DFT results

Formula  Space group  Theory  Result
Na4LiI5  R-3m  r²SCAN  hole conductivity effective mass (directional harmonic mean) 0.870 m0
K3Sb7O9S3  P63  r2SCAN+SOC  spin splitting of the valence band 5 meV; SOC-induced conduction-band spin splitting 50 meV
FeLa2Si  #160  r2SCAN+rVV10  V/N 28.2 Å3/atom
CaGeZn  #129  r²SCAN  formation energy -0.57 eV atom⁻¹